Calculated properties

amorphous Si3N4, interstitial Mg, mean over sites; hybrid DFT (HSE06) (remark: this method missed its lab check in oxides; a learned potential made the glass; only 1 of 6 sites gave a value); vertical (Franck–Condon) +1 → +2 transition level above the VBM 0.08 eV; Ec − E_vert(+1→+2) 4.40 eV; vertical (Franck–Condon) +1 → 0 transition level above the VBM 3.41 eV; Ec − E_vert(+1→0) 1.07 eV; vertical (Franck–Condon) 0 → +1 transition level above the VBM 0.87 eV; Ec − E_vert(0→+1) 3.23 eV
amorphous Si₃₆.₃₆N₁₈.₁₈O₄₅.₄₅, Te_Si, mean over sites; hybrid DFT (HSE06) (remark: this method missed its lab check in oxides; a learned potential made the glass; HSE06 spreads holes too much in silica); vertical (Franck–Condon) +2 → +1 transition level above the VBM 1.59 eV; Ec − E_vert(+2→+1) 3.92 eV; vertical (Franck–Condon) -1 → 0 transition level above the VBM 2.14 eV; Ec − E_vert(-1→0) 3.31 eV
melt-quenched amorphous In<sub>0.1429</sub>Ga<sub>0.1429</sub>Zn<sub>0.1429</sub>O<sub>0.5714</sub>, substitutional carbon impurity at the oxygen site, avg. over sites; hybrid DFT (HSE06) (remark: this method missed its lab check; a learned potential made the glass; only 1 of 6 sites gave a value); vertical (Franck–Condon) +1 → 0 transition level above the VBM 3.27 eV; Ec − E_vert(+1→0) -0.48 eV
amorphous Ga₄₀O₆₀, Mgᵢ, mean over sites; hybrid DFT (HSE06) (remark: this method missed its lab check; a learned potential made the glass; only 1 of 6 sites gave a value); vertical (Franck–Condon) +1 → +2 transition level above the VBM 2.03 eV; Ec − E_vert(+1→+2) 1.84 eV
amorphous Al₄₀O₆₀, Pt_Al, mean over sites; hybrid DFT (HSE06) (remark: this method missed its lab check; a learned potential made the glass; often inside a band); vertical (Franck–Condon) -2 → -3 transition level above the VBM 6.19 eV; Ec − E_vert(-2→-3) -0.73 eV
amorphous Si₄₀N₄₀O₂₀, Cl_N, mean over sites; hybrid DFT (HSE06) (remark: this method missed its lab check in oxides; a learned potential made the glass; only 1 of 6 sites gave a value); vertical (Franck–Condon) +2 → +1 transition level above the VBM 4.04 eV; Ec − E_vert(+2→+1) 1.09 eV
amorphous AlN, Mg on Al's site, mean over sites; hybrid DFT (HSE06) (remark: this method missed its lab check in oxides; a learned potential made the glass; only 1 of 6 sites gave a value); vertical (Franck–Condon) -1 → 0 transition level above the VBM -0.05 eV; Ec − E_vert(-1→0) 3.52 eV
amorphous Zr₃₃.₃₃O₆₆.₆₇, V_O, mean over sites; hybrid DFT (HSE06) (remark: this method missed its lab check; a learned potential made the glass); vertical (Franck–Condon) +1 → +2 transition level above the VBM 2.99 eV; Ec − E_vert(+1→+2) 2.22 eV; vertical (Franck–Condon) 0 → +1 transition level above the VBM 3.15 eV; Ec − E_vert(0→+1) 2.06 eV; vertical (Franck–Condon) -1 → 0 transition level above the VBM 3.78 eV; Ec − E_vert(-1→0) 1.47 eV
amorphous In2O3, interstitial O, mean over sites; hybrid DFT (HSE06) (remark: this method missed its lab check; a learned potential made the glass; only 2 of 6 sites gave a value); vertical (Franck–Condon) 0 → +1 transition level above the VBM -0.23 eV; Ec − E_vert(0→+1) 2.39 eV; vertical (Franck–Condon) -1 → -2 transition level above the VBM 3.29 eV; Ec − E_vert(-1→-2) -1.13 eV
amorphous Al3O3N, H on O's site, mean over sites; hybrid DFT (HSE06) (remark: this method missed its lab check in oxides; a learned potential made the glass; only 3 of 6 sites gave a value; often inside a band); vertical (Franck–Condon) 0 → -1 transition level above the VBM 4.72 eV; Ec − E_vert(0→-1) -0.21 eV
amorphous La₁₈.₁₈Si₁₈.₁₈O₆₃.₆₄, vanadium incorporated on the La site, mean over sites; hybrid DFT (HSE06) (remark: this method missed its lab check; a learned potential made the glass); vertical (Franck–Condon) 0 → +1 transition level above the VBM 0.99 eV; Ec − E_vert(0→+1) 4.84 eV; vertical (Franck–Condon) -1 → 0 transition level above the VBM 2.23 eV; Ec − E_vert(-1→0) 3.60 eV
amorphous La₄₀O₆₀, Ru_La, mean over sites; hybrid DFT (HSE06) (remark: this method missed its lab check; a learned potential made the glass); vertical (Franck–Condon) +1 → 0 transition level above the VBM 3.74 eV; Ec − E_vert(+1→0) 1.04 eV; vertical (Franck–Condon) 0 → +1 transition level above the VBM 0.57 eV; Ec − E_vert(0→+1) 4.21 eV; vertical (Franck–Condon) 0 → -1 transition level above the VBM 3.98 eV; Ec − E_vert(0→-1) 0.81 eV